DFT results

formula	space group	functional	result
tetragonal Al1 N2 Ti1	P4/mmm, no. 123	DFT (r2SCAN)	elastic compliance sum S11 + S12 at 0 K 1.87 1/TPa; elastic compliance constant s13 at T = 0 K -0.73 1/TPa; elastic compliance constant s33 at T = 0 K 2.91 1/TPa
Ta4AlC3 MAX phase	-	DFT (r2SCAN)	elastic compliance sum S11 + S12 at 0 K 1.99 1/TPa; elastic compliance constant s13 at T = 0 K -0.75 1/TPa; elastic compliance constant s33 at T = 0 K 3.13 1/TPa
CdI2-type HfTe2	-	r2SCAN+rVV10	elastic compliance sum S11 + S12 at 0 K 11.0 1/TPa; elastic compliance constant s13 at T = 0 K -3.21 1/TPa; elastic compliance constant s33 at T = 0 K 32.4 1/TPa
alpha-FeSi2	-	DFT (r2SCAN)	elastic compliance sum S11 + S12 at 0 K 2.77 1/TPa; elastic compliance constant s13 at T = 0 K -0.62 1/TPa; elastic compliance constant s33 at T = 0 K 2.37 1/TPa
hexagonal Ag1 As1 Sr1	P63/mmc, no. 194	DFT (r2SCAN)	elastic compliance sum S11 + S12 at 0 K 6.31 1/TPa; elastic compliance constant s13 at T = 0 K -2.16 1/TPa; elastic compliance constant s33 at T = 0 K 15.6 1/TPa
huntite-type YAl3(BO3)4	-	DFT (r2SCAN)	elastic compliance sum S11 + S12 at 0 K 1.83 1/TPa; elastic compliance constant s13 at T = 0 K -0.64 1/TPa; elastic compliance constant s33 at T = 0 K 4.18 1/TPa
CaFe2O4-type SrY2O4	-	DFT (r2SCAN)	elastic compliance constant s11 at T = 0 K 6.79 1/TPa; elastic compliance constant s22 at T = 0 K 4.36 1/TPa; elastic compliance constant s33 at T = 0 K 5.29 1/TPa; elastic compliance constant s12 at T = 0 K -1.32 1/TPa; elastic compliance constant s13 at T = 0 K -1.34 1/TPa; elastic compliance constant s23 at T = 0 K -1.27 1/TPa